DFT results

r²SCAN+rVV10 run on LaCo2SiAs (space group #107) finished: V/N = 16.4 Å3/atom
r²SCAN with spin–orbit coupling run on palladium dioxide (PdO2) (space group #58), holes (remark: The undoped crystal's own electrons and holes change the coefficient by 10 μV/K or more up to 10²⁰ per cm³ at 600 K and up to 10²¹ at 900 K, and the second set's often at heavier doping and lower temperature too. Those values, of which some even have their sign reversed, hang on the gap, and on giving electrons and holes the same relaxation time. r2SCAN usually makes a gap too narrow. HSE06 gives these bands a gap of 1.41 eV) finished: thermopower S with 1e+18 carriers/cm³ at 300 K = 650 uV/K, thermopower S with 1e+19 carriers/cm³ at 300 K = 456 uV/K, thermopower S with 1e+20 carriers/cm³ at 300 K = 273 uV/K, thermopower S with 1e+21 carriers/cm³ at 300 K = 155 uV/K
r²SCAN+rVV10 run on Cs2SeBr2F4 (space group #139) finished: E_hull = 46 meV atom⁻¹, E_coh per atom = 3.17 eV per atom, calculated density = 4.46 g/cm³
hybrid DFT (HSE06) run on Ca2OsH6 (space group #225) finished: calculated minimum direct band gap = 4.00 eV, calculated electronic band gap Eg with SOC included = 3.80 eV, calculated min. direct gap (incl. SOC) = 3.80 eV
hybrid DFT (HSE06) run on Cs2ThI5Cl (space group #107) finished: calculated bandgap = 3.79 eV
DFT (r2SCAN) run on SrHfV2O8 (space group #12) finished: average Bader volume per Sr atom = 18.1 Å3, average Bader volume per Hf atom = 10.0 Å3, average Bader volume per V atom = 7.7 Å3, average Bader volume per O atom = 17.3 Å3
DFT (r2SCAN) run on largely disordered CdHf on ZrO2, with 2 O/nm² at the interface (remark: a learned potential made the glass) finished: vacuum work function of the electrode cleaved from the insulator = 3.968 eV, work per unit area to separate the interface without relaxation = 4.181 J m-2
DFT (r2SCAN) run on LaMo2Sn2C (space group #123) (remark: without LO-TO splitting) finished: highest-frequency Γ mode without LO–TO splitting = 391 cm^-1
r²SCAN+rVV10 run on Ba4As2IBr (space group #10) finished: E_f = -1.82 eV per atom
DFT (r2SCAN) run on Zr3Ag2Al7 (space group #166) finished: ρλ along the worst axis = 33.0 ×10⁻¹⁶ Ω m²
r²SCAN with HSE06 band edges run on β-silicon carbide, Si-site Mn finished: emission linewidth at 300 K for hole capture by the 0 charge state = 0.39 eV
r²SCAN+rVV10 with HSE06 band edges run on P43212 SiO2(101) on Pnma CaH2(011) finished: band offset VBM(SiO2) − VBM(CaH2) = -2.80 eV, band offset CBM(SiO2) − CBM(CaH2) = 0.659 eV
hybrid DFT (HSE06) run on Sr2Bi2O7 (space group #74), O-site Cl, site 8h at 0 0.09 0.27 (remark: further charges may be stable) finished: donor level (+/0) above Ev = 1.66 eV, donor level (+/0) below Ec = 0.01 eV
r²SCAN+rVV10 run on HfZrO4(101) [P-1] [baddeleyite (-101)] on Sr2PdO3(001) [Immm] finished: separation work = 1.13 J m-2, smallest cross-interface atomic separation = 2.09 Å, interface dipole = 2.11 eV
r²SCAN with HSE06 band edges run on TiSi on Si(111), with segregated B (remark: this method failed its lab check) finished: n-type barrier height = 0.58 eV, p-type barrier height = 0.54 eV
DFT (LDA) run on MgCuN (space group #131) finished: V/N = 11.8 Å3/atom
DFT (r2SCAN) run on Mg3Ir4Si (space group I4/mmm) finished: density of states at the Fermi level = 0.25 per eV per atom
DFT (r2SCAN) run on ScMnAu4 (space group #123) finished: occupation n_3d per Sc atom = 1.9, band center ε_3d − EF of occupied Sc states = -2.89 eV, occupation n_3d per Mn atom = 5.5, band center ε_3d − EF of occupied Mn states = -3.36 eV, occupation n_5d per Au atom = 9.7, band center ε_5d − EF of occupied Au states = -4.92 eV
r²SCAN+rVV10 with HSE06 band edges run on Mg2CdSe3 (space group Cc), Cd vacancy, in the growth that favours it most finished: energy of formation for net charge +3 with the electron chemical potential at the VBM = 1.53 eV, energy of formation for net charge +2 with the electron chemical potential at the VBM = 1.24 eV, energy of formation for net charge 0 with the electron chemical potential at the VBM = 3.00 eV, energy of formation for net charge -1 with the electron chemical potential at the VBM = 3.35 eV, energy of formation for net charge -2 with the electron chemical potential at the VBM = 5.16 eV
DFT (r2SCAN) run on RbVO2(IO3)2 (space group #2), at 300 K finished: phonon frequency at which cumulative κ_lat reaches 50% of the total = 36 cm^-1, phonon frequency at which cumulative κ_lat reaches 90% of the total = 319 cm^-1
DFT (r2SCAN) run on CaPt5Si2 (space group #71) finished: elastic stiffness constant C44 = 58.4 GPa, elastic stiffness constant C55 = 113 GPa, elastic stiffness constant C66 = 73.2 GPa
DFT (r2SCAN) run on CaLaPd8B2 (space group #191) finished: Bader partial charge averaged over Ca sites = 1.43 e, Bader partial charge averaged over La sites = 1.66 e, Bader partial charge averaged over Pd sites = -0.42 e, Bader partial charge averaged over B sites = 0.14 e
PBEsol with spin–orbit coupling run on Ta8Rh (space group #139) finished: plasma frequency along the a axis = 4.2 eV, ħω_p,c = 6.5 eV
hybrid DFT (HSE06) run on SrMg14MnO16 (space group #47) finished: calculated bandgap = 3.02 eV
DFT (r2SCAN) run on Ba2Zn3GaAl4 (space group P-4m2) finished: modulus of rigidity (G) = 36.7 GPa, Young modulus = 89.7 GPa, ν = 0.22, calculated density = 4.80 g/cm³, K = 53.9 GPa, universal anisotropy index A^U = 0.33
DFT (r2SCAN) run on wurtzite gallium nitride, Li–F complex (Li_Ga–F_i) (remark: Li_Ga–F_i can rearrange into a lower defect) finished: double acceptor level (-/2-) above Ev = 1.39 eV, triple acceptor level (2-/3-) above Ev = 1.85 eV
r²SCAN+rVV10 shifted to the HSE06 gap run on KInGa2Cl8 (space group #164) finished: ordinary refractive index at 589 nm = 1.65, c-axis refractive index at 589 nm = 1.68
DFT (r2SCAN) run on Ta3NbGa2C2 (space group #156) finished: elastic stiffness constant C11 = 342 GPa, elastic stiffness constant C12 = 109 GPa, elastic stiffness constant C13 = 155 GPa, elastic stiffness constant C33 = 321 GPa, elastic stiffness constant C44 = 152 GPa, elastic stiffness constant C14 = -0.5 GPa
DFT (r2SCAN) run on Hf2Zr2N3 (space group #12) finished: shortest nearest-neighbor distance = 2.212 Å
hybrid DFT (HSE06) run on bixbyite indium oxide, Mg–Sn complex (Mg_In–Sn_In) finished: total magnetisation (charge state +1) = 1 Bohr magnetons, total magnetisation (charge state 0) = 0 Bohr magnetons
DFT (r2SCAN) run on chalcopyrite silver indium selenide (space group #122), 3d core orbital of silver, reference: silver, in space group 225 finished: BE relative to the VBM = 367.43 eV, binding energy shift ΔEB = -0.87 eV, initial-state contribution to the core-level shift = -1.71 eV, final-state screening contribution to the chemical shift = 0.84 eV
r²SCAN+rVV10 run on BaSnOS (space group #57) finished: CBM effective mass = 1.30 m₀